Simulation summary

chalcopyrite cadmium tin diphosphide (No. 122) was studied in vdW-DF2, where its unit cell volume (16 atoms) equals 454.2 Å³.
stannite-type Ag2ZnGeS4 was studied in PBEsol, where its unit cell volume equals 333.7 Å³ and its number of atoms in the cell equals 16.
Ga2TeS (No. 187) was studied in PBE+D3(BJ), where its unit cell volume equals 204.5 Å³, its number of formula units Z equals 2 and its volume per atom equals 25.56 Å³.
Within r2SCAN, In3GaPSb3 (Cm) is found to have a unit cell volume of 495.0 Å³ and a number of atoms in the cell of 16.
AlSb (Pnnm) was studied in r²SCAN+rVV10, where its unit cell volume (8 atoms) equals 239.9 Å³ and its volume per atom equals 29.99 Å³.
Within PBEsol, L21-TiNi2Al is found to have a unit cell volume (16 atoms) of 198.0 Å³.
Hf3RuCu2 (No. 123) was studied in r2SCAN, where its unit cell volume (Z = 1) equals 100.2 Å³.
BiSb3O4Br4 (No. 38) was studied in r²SCAN+D4, where its unit cell volume (24 atoms) equals 491.3 Å³.